Simulation summary

cubic HfO2 (Fm-3m)
functional: DFT (PBE)
unit cell volume: 130.9 Å³
number of atoms in the cell: 12

La2MgGe2 (P4/mbm)
functional: r2SCAN meta-GGA
cell volume V: 261.5 Å³
number of formula units Z: 2

Mg3ZnSc8Se16 (R3m)
functional: r²SCAN+rVV10
volume of the conventional unit cell (hexagonal axes): 2045 Å³
number of formula units Z: 3
volume per atom: 24.35 Å³

full-Heusler TiRu2Ge
functional: DFT (PBEsol)
volume of the conventional unit cell (16 atoms): 217.4 Å³

Co3LaB (Pm-3m)
functional: DFT-LDA
unit cell volume: 61.33 Å³
number of formula units Z: 1

Pd5GeP (P4/mmm)
functional: r2SCAN meta-GGA
unit cell volume (Z = 1): 104.2 Å³

AuGaCl4 (C2/m)
functional: PET-OMat-S+D3(BJ) (machine-learned potential)
volume of the conventional unit cell: 283.7 Å³
number of atoms in the cell: 12

cubic boron phosphide
functional: rVV10
volume of the unit cell: 95.20 Å³
number of formula units Z: 4

Hf8NiGe3 (P422)
functional: MACE-MPA-0 (machine-learned potential)
volume of the unit cell (12 atoms): 229.8 Å³

epsilon-vanadium oxyphosphate (Cc)
functional: r2SCAN meta-GGA
unit cell volume (Z = 4): 326.8 Å³
volume per atom: 11.67 Å³

Ba2TiSnO6 (P4/mmm)
functional: r2SCAN meta-GGA
volume of the unit cell: 134.7 Å³
number of atoms in the cell: 10

LiLaO2 (P4/mmm)
functional: r²SCAN+rVV10
volume of the unit cell (4 atoms): 51.12 Å³